{"compound": "CaAg2ZrTe4", "space_group": "Cmm2", "method": "DFT-PBE", "conventional cell volume (16 atoms) [Å³]": 463.6}
{"compound": "trigonal AlNbCN", "space_group": "P3m1", "method": "DFT-r2SCAN", "cell volume (Z = 1) [Å³]": 50.19}
{"compound": "monoclinic CsAsSe2", "space_group": "C2/m", "method": "DFT-HSE06", "volume of the unit cell [Å³]": 776.3, "number of atoms in the cell": 16}
{"compound": "tetragonal NaSbN2", "space_group": "I-42d", "method": "DFT (LDA)", "unit cell volume (Z = 4) [Å³]": 235.8, "volume per atom [Å³]": 14.74}
{"compound": "rhombohedral ZnIrF6", "space_group": "R-3", "method": "DFT (LDA)", "cell volume (hexagonal axes, Z = 3) [Å³]": 261.6}
{"compound": "cubic zirconium nitride fluoride (ZrNF)", "space_group": "F-43m", "method": "PET-MAD-S 1.6 (machine-learned potential)", "cell volume [Å³]": 138.4, "number of atoms in the cell": 12}
{"compound": "monoclinic Cu6Cd5PtAl6S18", "space_group": "Cm", "method": "r²SCANh", "volume of the conventional unit cell [Å³]": 1460, "number of formula units Z": 2}
{"compound": "monoclinic Ni3Te4", "space_group": "C2/m", "method": "DFT (LDA)", "cell volume (Z = 2) [Å³]": 272.4}
{"compound": "rhombohedral KInS2", "space_group": "R-3m", "method": "DFT-PBE", "unit cell volume (hexagonal axes) [Å³]": 296.2, "number of formula units Z": 3}
{"compound": "CdZnO2", "space_group": "P63/mmc", "method": "MS2", "unit cell volume [Å³]": 122.0, "number of atoms in the cell": 8}
{"compound": "Ca2TiO4", "space_group": "Fd-3m", "method": "r²SCAN+U", "unit cell volume (Z = 8) [Å³]": 752.6, "volume per atom [Å³]": 13.44}
{"compound": "tetragonal LuPtC2", "space_group": "P4/nmm", "method": "DFT-PBEsol", "unit-cell volume [Å³]": 101.1, "number of formula units Z": 2}
{"compound": "orthorhombic strontium zirconium selenide (SrZrSe3)", "space_group": "Pnma", "method": "DFT-r2SCAN", "conventional cell volume (20 atoms) [Å³]": 524.8}
{"compound": "rhombohedral Sn3GeSi6", "space_group": "R3m", "method": "DFT-HSE06", "unit cell volume (hexagonal axes) [Å³]": 733.5, "number of formula units Z": 3}
{"compound": "orthorhombic K2BaCdAs2", "space_group": "Pmc21", "method": "r²SCAN+rVV10", "volume of the unit cell (12 atoms) [Å³]": 361.2, "volume per atom [Å³]": 30.10}
{"compound": "NbAu2", "space_group": "I4/mmm", "method": "DFT-PBEsol", "volume of the unit cell [Å³]": 102.1, "number of atoms in the cell": 6, "volume per atom [Å³]": 17.02}
{"compound": "monoclinic Ag4Al2Ga", "space_group": "Pm", "method": "DFT-r2SCAN", "cell volume V [Å³]": 234.2, "number of atoms in the cell": 14}
{"compound": "cubic BaSrUNiO6", "space_group": "F-43m", "method": "PET-OMat-S (machine-learned potential)", "conventional cell volume [Å³]": 582.6, "number of atoms in the cell": 40}
{"compound": "rhombohedral BaCuGe2", "space_group": "R-3m", "method": "DFT-r2SCAN", "unit cell volume (hexagonal axes, Z = 3) [Å³]": 274.8}
{"compound": "monoclinic TlAg4CuSe3", "space_group": "C2/m", "method": "DFT-r2SCAN", "unit cell volume (Z = 4) [Å³]": 769.3}
{"compound": "W2B7", "space_group": "P321", "method": "DFT-r2SCAN", "conventional cell volume (27 atoms) [Å³]": 234.6}
{"compound": "orthorhombic ordered Mg0.75Cd0.25O", "space_group": "Pmmm", "method": "DFT-r2SCAN", "cell volume V [Å³]": 83.20, "number of atoms in the cell": 8}
{"compound": "δ-YH2", "space_group": "Fm-3m", "method": "DFT (LDA)", "unit cell volume (Z = 4) [Å³]": 133.8}
{"compound": "orthorhombic Sr3Au3Sn2", "space_group": "Cmcm", "method": "DFT-r2SCAN", "unit cell volume (32 atoms) [Å³]": 886.7, "volume per atom [Å³]": 27.71}
{"compound": "B2 cobalt monoaluminide", "method": "revTPSS", "cell volume [Å³]": 22.47, "number of formula units Z": 1}
{"compound": "cubic calcium polonide (CaPo)", "space_group": "Fm-3m", "method": "DFT-r2SCAN", "conventional cell volume (8 atoms) [Å³]": 279.6}
{"compound": "orthorhombic CsRbLi2Cd2Te4", "space_group": "C222", "method": "DFT-r2SCAN", "unit cell volume [Å³]": 672.8, "number of formula units Z": 2}
{"compound": "monoclinic Na2ZnSiSe2S2", "space_group": "C2", "method": "DFT-PBEsol", "unit cell volume [Å³]": 365.0, "number of atoms in the cell": 16, "volume per atom [Å³]": 22.82}
{"compound": "cubic thallium cadmium trifluoride (TlCdF3)", "space_group": "Pm-3m", "method": "DFT-r2SCAN", "unit cell volume (Z = 1) [Å³]": 85.70}
{"compound": "CaGe2O5", "space_group": "P-1", "method": "SevenNet-l3i5+D3(BJ) (machine-learned potential)", "cell volume V [Å³]": 184.5, "number of atoms in the cell": 16}
{"compound": "Li2CaAsP", "space_group": "I4mm", "method": "SCAN+rVV10", "unit cell volume [Å³]": 178.6, "number of atoms in the cell": 10, "volume per atom [Å³]": 17.86}
{"compound": "monoclinic HfTiTe4", "space_group": "P2/m", "method": "rev-vdW-DF2", "conventional cell volume [Å³]": 168.8, "number of formula units Z": 1}